DFT results

[DFT (r2SCAN)] GaMg₅ (Amm2): lightness (L*) = 95, CIE 1976 a* coordinate = 0.00, color parameter b* = 0.00, CIELAB chroma C* = 0.00
[DFT (r2SCAN)] InMgN₂Zr₄ (P-6m2): lightness (L*) = 77, CIE 1976 a* coordinate = -2, color parameter b* = 1, CIELAB chroma C* = 3
[DFT (r2SCAN)] CaLaNi (Cmcm): lightness (L*) = 79, CIE 1976 a* coordinate = 3, color parameter b* = 4, CIELAB chroma C* = 5
[DFT (r2SCAN)] Ir5ZnAl4 (P4/mmm): lightness (L*) = 73, CIE 1976 a* coordinate = 2, color parameter b* = 5, CIELAB chroma C* = 5
[DFT (r2SCAN)] BiPd₂Y₂ (P4/mbm): lightness (L*) = 77, CIE 1976 a* coordinate = 0.00, color parameter b* = -1, CIELAB chroma C* = 1
[DFT (r2SCAN)] MnP-type nickel germanide: lightness (L*) = 79, CIE 1976 a* coordinate = 0.00, color parameter b* = 6, CIELAB chroma C* = 6
[DFT (r2SCAN)] Al₅Ni₂Y (I4/mmm): lightness (L*) = 74, CIE 1976 a* coordinate = 4, color parameter b* = -3, CIELAB chroma C* = 5
[DFT (r2SCAN)] Ga₂NiPdSr (I-4m2): lightness (L*) = 81, CIE 1976 a* coordinate = 1, color parameter b* = 8, CIELAB chroma C* = 8
[DFT (r2SCAN)] Al₅NiPtSr (Imm2): lightness (L*) = 77, CIE 1976 a* coordinate = 3, color parameter b* = -1, CIELAB chroma C* = 3
[DFT (r2SCAN)] Ba₂GaSn₂ (C2/m): lightness (L*) = 76, CIE 1976 a* coordinate = 0.00, color parameter b* = -1, CIELAB chroma C* = 1
[DFT (r2SCAN)] RuY₂Zn₁₆ (R3m): lightness (L*) = 82, CIE 1976 a* coordinate = 0.00, color parameter b* = 4, CIELAB chroma C* = 4
[DFT (r2SCAN)] SrCaAu2Ge2 (P-3m1): lightness (L*) = 75, CIE 1976 a* coordinate = 4, color parameter b* = -3, CIELAB chroma C* = 5
[DFT (r2SCAN)] AgBaMg₂ (R3m): lightness (L*) = 77, CIE 1976 a* coordinate = 19, color parameter b* = 7, CIELAB chroma C* = 20
[DFT (r2SCAN)] InNi₉Ti₂ (P4/mmm): lightness (L*) = 84, CIE 1976 a* coordinate = 3, color parameter b* = 1, CIELAB chroma C* = 3
[DFT (r2SCAN)] AuRuY₄ (C2/c): lightness (L*) = 74, CIE 1976 a* coordinate = 0.00, color parameter b* = 3, CIELAB chroma C* = 3
[DFT (r2SCAN)] Mg₄Rh₅V (P4/mmm): lightness (L*) = 79, CIE 1976 a* coordinate = -1, color parameter b* = 2, CIELAB chroma C* = 2